First-principles data

* In5ZnZr2 (space group Pbam, #55): r2SCAN permittivity at 633 nm (ε1) 9.1, permittivity at 633 nm (ε2) 23
* NiV3Hf2 (space group R-3m, #166): r2SCAN permittivity at 633 nm (ε1) -8.4, permittivity at 633 nm (ε2) 27
* Y3Ni2Au (space group P4/mmm): r2SCAN permittivity at 633 nm (ε1) -1.9, permittivity at 633 nm (ε2) 8.2
* Bi3Sn3Ca2 (space group P-62m, #189): r²SCAN+rVV10 permittivity at 633 nm (ε1) 18, permittivity at 633 nm (ε2) 37
* AlGaZnTi (space group Pmmm, #47): r2SCAN permittivity at 633 nm (ε1) 10, permittivity at 633 nm (ε2) 21
* InAuPd2 (space group Pmma, #51): r2SCAN permittivity at 633 nm (ε1) -4.5, permittivity at 633 nm (ε2) 16
* GaRhNiLaSb (space group P4/nmm, #129): r2SCAN permittivity at 633 nm (ε1) -0.64, permittivity at 633 nm (ε2) 18
* Ba2RhPtN (space group P4/mmm): r²SCAN+rVV10 permittivity at 633 nm (ε1) 4.5, permittivity at 633 nm (ε2) 11
* Ir6WTi (space group P4/mmm, #123): r2SCAN permittivity at 633 nm (ε1) 18, permittivity at 633 nm (ε2) 50
* AlPu3 (space group Pm-3m, #221): r2SCAN permittivity at 633 nm (ε1) -4.9, permittivity at 633 nm (ε2) 27
* Au2Ta3 (space group I4/mmm, #139): r2SCAN permittivity at 633 nm (ε1) 8.6, permittivity at 633 nm (ε2) 22
* Sn3Cd3La2 (space group Pmmm, #47): r2SCAN permittivity at 633 nm (ε1) -15, permittivity at 633 nm (ε2) 18
* HfTiGe2Sb2 (space group P4mm): r2SCAN permittivity at 633 nm (ε1) 18, permittivity at 633 nm (ε2) 22
* Pd4Ba3Sb4 (space group C2/m, #12): r²SCAN+rVV10 permittivity at 633 nm (ε1) 1.3, permittivity at 633 nm (ε2) 8.5
* W2La3N6 (space group I4/mmm, #139): r2SCAN permittivity at 633 nm (ε1) 3.8, permittivity at 633 nm (ε2) 2.7
* La4N3F (space group Cmmm, #65): r2SCAN permittivity at 633 nm (ε1) 0.67, permittivity at 633 nm (ε2) 1.5